tetragonal SnInAu4Sb2 [No. 139]; r²SCAN; Drude plasma frequency 8.37 eV; rms Fermi velocity ⟨v_F²⟩^(1/2) 12.2 ×10⁵ m/s; electrical resistivity times electron MFP 9.33 ×10⁻¹⁶ Ω m²; lowest Drude plasma frequency 7.96 eV; Drude plasma energy (maximum over directions) 8.57 eV; figure of merit ρλ along the optimal transport axis 8.81 ×10⁻¹⁶ Ω m²
monoclinic PuBa3O6 [No. 14]; r²SCAN; E_hull 0.0 meV atom⁻¹; cohesive energy of the solid 5.65 eV atom⁻¹; D_calc 6.84 g/cm^3; formation energy E_f calculated with spin–orbit coupling (SOC) -3.065 eV atom⁻¹ [observed: PuBa3O6 (phase not stated): formation enthalpy = -2997 kJ/mol, or -3.1062 eV/atom (single crystal, 298.15 K)]